orthorhombic NbVNi$_6$ (space group Pmm2) / MACE-MPA-0 (machine-learned potential) / conventional cell volume 95.15 Å³ / number of atoms in the cell 8
monoclinic Tb$_4$Nb$_2$O$_{11}$ (space group P2) / GGA-PBE / cell volume (17 atoms) 232.4 Å³
rhombohedral Ti$_2$Ni$_3$Sn$_2$ (space group R3m) / r2SCAN meta-GGA / cell volume (hexagonal axes) 322.8 Å³ / number of atoms in the cell 21
orthorhombic Cr$_5$Mn (space group Cmmm) / GGA-PBEsol / unit-cell volume (12 atoms) 131.8 Å³
tetragonal SiTe$_2$ (space group I$\bar{4}$2d) / rev-vdW-DF2 / unit cell volume (Z = 4) 401.2 Å³
orthorhombic TaNb (space group Cmmm) / PBE+SOC / unit cell volume 72.88 Å³ / number of formula units Z 2
wolframite InTaO$_4$ (space group P2/c) / GGA-PBEsol / unit-cell volume 145.3 Å³ / number of atoms in the cell 12 / volume per atom 12.11 Å³
orthorhombic WSe$_3$ (space group Pbca) / r²SCAN+rVV10 (remark: doubtful: it relaxed to a cell whose proportions differ from the given one's by over 8%) / volume of the unit cell (32 atoms) 924.9 Å³
monoclinic CuZnAlSe$_3$ (space group Cm) / r2SCAN meta-GGA / unit cell volume 264.2 Å³ / number of atoms in the cell 12 / volume per atom 22.02 Å³
orthorhombic NaSb$_3$O$_8$ (space group I222) / r2SCAN meta-GGA / conventional cell volume 282.0 Å³ / number of formula units Z 2
monoclinic Li$_2$SiSe$_3$ (space group Cc) / r²SCAN+rVV10 / unit cell volume 540.2 Å³ / number of atoms in the cell 24
trigonal InGaN$_2$ (space group P3m1) / GFN1-xTB (tight binding) / volume of the conventional unit cell 59.92 Å³ / number of formula units Z 1